formula; symmetry; theory; result
Mg3Zr13; Amm2; r2SCAN; "average volume of magnesium atoms by Bader partitioning 8.4 Å³; average volume of zirconium atoms by Bader partitioning 26.6 Å³"
La3Cu3Ag; C2/m; r2SCAN; "average volume of lanthanum atoms by Bader partitioning 25.8 Å³; average volume of copper atoms by Bader partitioning 22.2 Å³; average volume of silver atoms by Bader partitioning 23.5 Å³"
K3Ag2CdCl9; P-3m1; r²SCAN+rVV10; "average volume of potassium atoms by Bader partitioning 23.6 Å³; average volume of silver atoms by Bader partitioning 15.3 Å³; average volume of cadmium atoms by Bader partitioning 14.8 Å³; average volume of chlorine atoms by Bader partitioning 30.5 Å³"
Nb2Co5ZnB2; P4/mbm; r2SCAN; "average volume of niobium atoms by Bader partitioning 12.7 Å³; average volume of cobalt atoms by Bader partitioning 11.3 Å³; average volume of zinc atoms by Bader partitioning 11.8 Å³; average volume of boron atoms by Bader partitioning 7.8 Å³"
Rb4Ag3Cl10; I4/mmm; r²SCAN+rVV10; "average volume of rubidium atoms by Bader partitioning 27.9 Å³; average volume of silver atoms by Bader partitioning 15.4 Å³; average volume of chlorine atoms by Bader partitioning 29.7 Å³"
MgAg2Ga2; R-3m; r2SCAN; "average volume of magnesium atoms by Bader partitioning 6.4 Å³; average volume of silver atoms by Bader partitioning 20.8 Å³; average volume of gallium atoms by Bader partitioning 20.4 Å³"
Co5FeO12; C2/m; r²SCAN+U+rVV10; "average volume of cobalt atoms by Bader partitioning 6.8 Å³; average volume of iron atoms by Bader partitioning 6.4 Å³; average volume of oxygen atoms by Bader partitioning 11.5 Å³"
Ni2CoSb; P4/mmm; r2SCAN; "average volume of nickel atoms by Bader partitioning 11.5 Å³; average volume of cobalt atoms by Bader partitioning 11.3 Å³; average volume of antimony atoms by Bader partitioning 16.5 Å³"
NiGa2GeO6; C2/c; r²SCAN+U; "average volume of nickel atoms by Bader partitioning 8.7 Å³; average volume of gallium atoms by Bader partitioning 8.5 Å³; average volume of germanium atoms by Bader partitioning 6.1 Å³; average volume of oxygen atoms by Bader partitioning 12.0 Å³"
Sm2Mn2Fe15; R-3m; r2SCAN; "average volume of samarium atoms by Bader partitioning 17.6 Å³; average volume of manganese atoms by Bader partitioning 12.8 Å³; average volume of iron atoms by Bader partitioning 13.9 Å³"
Nb4W3; Cm; r2SCAN; "average volume of niobium atoms by Bader partitioning 15.6 Å³; average volume of tungsten atoms by Bader partitioning 18.8 Å³"
La6BiSb5; C2/m; r²SCAN+rVV10; "average volume of lanthanum atoms by Bader partitioning 24.6 Å³; average volume of bismuth atoms by Bader partitioning 46.5 Å³; average volume of antimony atoms by Bader partitioning 45.4 Å³"
MgZr3Ir4; R-3m; r2SCAN; "average volume of magnesium atoms by Bader partitioning 5.4 Å³; average volume of zirconium atoms by Bader partitioning 12.2 Å³; average volume of iridium atoms by Bader partitioning 24.2 Å³"
Zr2NiSi2; C2/m; r2SCAN; "average volume of zirconium atoms by Bader partitioning 14.6 Å³; average volume of nickel atoms by Bader partitioning 14.3 Å³; average volume of silicon atoms by Bader partitioning 18.3 Å³"
Ag7Au2Al2; C2/m; r2SCAN; "average volume of silver atoms by Bader partitioning 18.3 Å³; average volume of gold atoms by Bader partitioning 22.7 Å³; average volume of aluminum atoms by Bader partitioning 8.3 Å³"
KBrF6; R-3m; r2SCAN; "average volume of potassium atoms by Bader partitioning 19.4 Å³; average volume of bromine atoms by Bader partitioning 9.1 Å³; average volume of fluorine atoms by Bader partitioning 15.4 Å³"
Rh2AuSn2; P4/mbm; r2SCAN; "average volume of rhodium atoms by Bader partitioning 17.2 Å³; average volume of gold atoms by Bader partitioning 20.9 Å³; average volume of tin atoms by Bader partitioning 16.3 Å³"
ordered Hg0.5Zn0.5S; Pnma; r²SCAN+rVV10; "average volume of mercury atoms by Bader partitioning 23.4 Å³; average volume of zinc atoms by Bader partitioning 13.0 Å³; average volume of sulfur atoms by Bader partitioning 25.5 Å³"
HfZrTi; P-6m2; r2SCAN; "average volume of hafnium atoms by Bader partitioning 21.2 Å³; average volume of zirconium atoms by Bader partitioning 24.0 Å³; average volume of titanium atoms by Bader partitioning 17.4 Å³"
Ti3Ni4P4; Pm; r2SCAN; "average volume of titanium atoms by Bader partitioning 9.4 Å³; average volume of nickel atoms by Bader partitioning 11.6 Å³; average volume of phosphorus atoms by Bader partitioning 17.4 Å³"
CrTi2(PO4)3; C2/c; r²SCAN+U; "average volume of chromium atoms by Bader partitioning 11.9 Å³; average volume of titanium atoms by Bader partitioning 7.3 Å³; average volume of phosphorus atoms by Bader partitioning 2.8 Å³; average volume of oxygen atoms by Bader partitioning 15.4 Å³"
Ag2Zn2Ga7; C2/c; r2SCAN; "average volume of silver atoms by Bader partitioning 19.8 Å³; average volume of zinc atoms by Bader partitioning 15.0 Å³; average volume of gallium atoms by Bader partitioning 18.5 Å³"
MoFe14Ge; Cmmm; r2SCAN; "average volume of molybdenum atoms by Bader partitioning 14.4 Å³; average volume of iron atoms by Bader partitioning 11.7 Å³; average volume of germanium atoms by Bader partitioning 14.9 Å³"
AgOsCl2F6; Cmmm; r²SCAN+rVV10; "average volume of silver atoms by Bader partitioning 18.8 Å³; average volume of osmium atoms by Bader partitioning 10.6 Å³; average volume of chlorine atoms by Bader partitioning 28.7 Å³; average volume of fluorine atoms by Bader partitioning 15.7 Å³"